{"compound": "VNb5Sn2", "space_group": "P-4m2, tetragonal", "method": "MACE-MPA-0 (machine-learned potential)", "remark": "without LO-TO splitting", "top zone-centre optical mode [cm⁻¹]": 191}
{"compound": "Ti2NSb", "space_group": "R3m, rhombohedral", "method": "MACE-MPA-0 (machine-learned potential)", "remark": "without LO-TO splitting", "top zone-centre optical mode [cm⁻¹]": 488}
{"compound": "SrMn(PO4)2", "space_group": "P-3, trigonal", "method": "r2SCAN+U", "remark": "without LO-TO splitting", "top zone-centre optical mode [cm⁻¹]": 1158}
{"compound": "Zr3Te2Se", "space_group": "R32, rhombohedral", "method": "vdW-DF3-opt2", "remark": "without LO-TO splitting", "top zone-centre optical mode [cm⁻¹]": 232}
{"compound": "Ti2Pd2GeSi", "space_group": "R3m, rhombohedral", "system": "-1.2% biaxial strain parallel to (0001)", "method": "DFT-PBEsol", "remark": "without LO-TO splitting", "top zone-centre optical mode [cm⁻¹]": 319}
{"compound": "BaCaZnSb2", "space_group": "Cmc21", "method": "r2SCAN+rVV10", "remark": "without LO-TO splitting", "top zone-centre optical mode [cm⁻¹]": 232}
{"compound": "In5N4P", "space_group": "R3m, rhombohedral", "system": "-1.5% uniaxial deformation along [0001]", "method": "PET-OMat-S (machine-learned potential)", "remark": "without LO-TO splitting", "top zone-centre optical mode [cm⁻¹]": 541}
{"compound": "Pt2CuAl", "space_group": "Fm-3m, cubic", "method": "DFT-HSE06", "remark": "without LO-TO splitting", "top zone-centre optical mode [cm⁻¹]": 272}
{"compound": "La6TeS12", "space_group": "R-3, rhombohedral", "method": "DFT-r2SCAN", "remark": "without LO-TO splitting", "top zone-centre optical mode [cm⁻¹]": 304}
{"compound": "NaCuHgSnS4", "space_group": "I-4, tetragonal", "method": "DFT-PBEsol", "remark": "without LO-TO splitting", "top zone-centre optical mode [cm⁻¹]": 333}
{"compound": "ZnCoF5", "space_group": "C2/c, monoclinic", "method": "r2SCAN+U", "remark": "without LO-TO splitting", "top zone-centre optical mode [cm⁻¹]": 608}
{"compound": "MgRhAgGa", "space_group": "F-43m", "method": "DFT-PBEsol", "remark": "without LO-TO splitting", "top zone-centre optical mode [cm⁻¹]": 284}